{"compound": "gold(III) oxide (Au2O3)", "space_group": "Fdd2", "method": "r2SCAN", "density [g/cm^3]": 11.08, "E_compound − E_competing phases [meV atom⁻¹]": -46, "E_coh per atom [eV atom⁻¹]": 3.22, "observed": "density 11.33 g/cm³"}
{"compound": "Cu5Pd6S", "space_group": "Immm", "method": "r2SCAN", "average interband dielectric loss factor ε″ over the 800–2500 nm band": 47}